DFT results

compound; symmetry; system; functional; zero phonon line (hole capture at charge -2) [eV]; relaxation energy (hole capture at charge -2) [eV]; mean phonon energy (hole capture at charge -2) [meV]; lower bound on the Huang Rhys factor (hole capture at charge -2); classical barrier to nonradiative capture (hole capture at charge -2) [eV]; emission peak if radiative (hole capture at charge -2) [eV]
SrZnO2; Pnma, no. 62; O self-interstitial (O(i)); r²SCAN with HSE06 band edges; 2.36; 1.00; 33; 30.2; 0.46; 1.36